Simulation summary

BaZnSeS (P2/m, No. 10) by optB88-vdW -> volume per atom 33 Å³ per atom
GaAlP2 (P-4m2) by r2SCAN -> volume per atom 20 Å³ per atom